First-principles data

| compound | space group | method | remark | result |
|---|---|---|---|---|
| Na2PtSe2 | Cmc21 | r²SCAN | signs depend on the cell's orientation | Pockels coefficient (r51) -3.55 pm/V; Pockels coefficient (r33) 1.63 pm/V; Pockels coefficient (r13) -1.54 pm/V; Pockels coefficient (r23) -1.29 pm/V; Pockels coefficient (r42) 0.24 pm/V |
| YScSi$_2$O$_7$ | C2 | r²SCAN | signs depend on the cell's orientation | Pockels coefficient (r32) 0.98 pm/V; Pockels coefficient (r41) -0.98 pm/V; Pockels coefficient (r43) 0.79 pm/V; Pockels coefficient (r52) -0.70 pm/V; Pockels coefficient (r63) -0.61 pm/V; Pockels coefficient (r61) -0.59 pm/V |
| Bi4V2O11 | Cm | r²SCAN | signs depend on the cell's orientation | Pockels coefficient (r53) 1.15 pm/V; Pockels coefficient (r13) 1.09 pm/V; Pockels coefficient (r31) -0.72 pm/V; Pockels coefficient (r21) -0.03 pm/V |
| BaSi$_7$N$_{10}$ | Pc | r²SCAN | signs depend on the cell's orientation | Pockels coefficient (r42) -0.07 pm/V; Pockels coefficient (r31) 0.07 pm/V; Pockels coefficient (r21) 0.06 pm/V; Pockels coefficient (r11) -0.03 pm/V |
| B$_8$O | Cm | r²SCAN | signs depend on the cell's orientation | Pockels coefficient (r21) 0.22 pm/V; Pockels coefficient (r11) -0.09 pm/V; Pockels coefficient (r51) 0.01 pm/V; Pockels coefficient (r13) -0.01 pm/V |
| Sr$_4$OBr$_6$ | P6$_3$mc | r2SCAN and r2SCAN+rVV10 | signs depend on the cell's orientation | Pockels coefficient (r51) -0.58 pm/V; Pockels coefficient (r13) -0.27 pm/V; Pockels coefficient (r33) -0.10 pm/V |
| BaAlSiH | P3m1 | r²SCAN | signs depend on the cell's orientation | Pockels coefficient (r33) -8.47 pm/V; Pockels coefficient (r51) -0.72 pm/V; Pockels coefficient (r22) 0.47 pm/V; Pockels coefficient (r13) 0.01 pm/V |
| germania | Cc | r²SCAN | signs depend on the cell's orientation | Pockels coefficient (r51) -0.42 pm/V; Pockels coefficient (r13) -0.15 pm/V; Pockels coefficient (r33) -0.11 pm/V; Pockels coefficient (r62) 0.09 pm/V |
| ZnCN2 | I-42d | r²SCAN | signs depend on the cell's orientation | Pockels coefficient (r63) 1.13 pm/V; Pockels coefficient (r41) -0.63 pm/V |
| CaAlPO | Pmc2$_1$ | r²SCAN | signs depend on the cell's orientation | Pockels coefficient (r33) 1.29 pm/V; Pockels coefficient (r23) 0.62 pm/V; Pockels coefficient (r13) 0.42 pm/V; Pockels coefficient (r42) 0.17 pm/V; Pockels coefficient (r51) 0.07 pm/V |